Computed values

Crystal; Theory; Remark; Valence offset (film less substrate) [eV]; Conduction offset (film less substrate) [eV]
Pmn21 Cu2CdSiSe4(110) on Pmc21 InGaN2(110) [wurtzite (10-10)]; r2SCAN+rVV10 with HSE06 band edges; -; 0.16; 0.14
P63mc PbI2(0001) [4H polytype] on I-42d CuBSe2(103); r2SCAN+rVV10 with HSE06 band edges; -; -1.37; -1.52
SrTiO₃(100) (Pm-3m)/Bi₂In₄S₉(001) (P2₁/m) heterojunction, coincidence cell 4; r2SCAN+rVV10 with HSE06 band edges; -; -1.17; -0.137
P42/mnm GeO2(110) on C2/m Ga2O3(100); r2SCAN+rVV10 with HSE06 band edges; -; -2.18; -2.60
AgCd₂GaS₄(100) (Pmn2₁)/SnO₂(110) (P4₂/mnm) heterojunction; r2SCAN+rVV10 with HSE06 band edges; -; 2.10; 1.47
AlP(110) (F-43m)/ZnSnF₆(01-12) (R-3) heterojunction; r2SCAN+rVV10 with HSE06 band edges; -; 4.33; 0.272
RbF(100) (Fm-3m)/BaTiO₃(11-20) (R3m) heterojunction, coincidence cell 2; r2SCAN+rVV10 with HSE06 band edges; -; -2.03; 2.04
SrCaSi(100) (Pnma)/BaO₂(110) (I4/mmm) heterojunction; r2SCAN+rVV10 with HSE06 band edges; -; 2.89; -0.12
Al₂O₃(0001) (R-3c)/HfS₂(0001) (P-3m1) heterojunction; r2SCAN+rVV10 with HSE06 band edges; -; -0.637; 5.71
SrCuAs(0001) (P6₃/mmc)/Se(10-10) (P3₁21) heterojunction; r2SCAN+rVV10 with HSE06 band edges; -; 0.478; -0.573
CaSnO₃(001) (Pnma)/TiCoSb(110) (F-43m) heterojunction; r2SCAN+rVV10 with HSE06 band edges; -; -3.26; -0.453
Zn₂V₂O₇(110) (C2/m)/BN(0001) (P6₃/mmc) heterojunction; r2SCAN+rVV10 with HSE06 band edges; -; -1.98; -4.04
Pbca PdS2(001) on Pm-3m CsCl(110); r2SCAN+rVV10 with HSE06 band edges; -; 1.51; -4.17
Bi₂MoO₆(100) (Pca2₁)/Ag₂ZnSnS₄(001) (I-42m) heterojunction; r2SCAN+rVV10 with HSE06 band edges; -; -2.14; -0.42
ScPdSb(100) (F-43m)/AuBr(001) (P4₂/ncm) heterojunction; r2SCAN+rVV10 with HSE06 band edges; -; 1.90; -0.20
I41/amd GdVO4(100) on F-43m InSb(110); r2SCAN+rVV10 with HSE06 band edges; 4f levels left out; -4.06; 0.31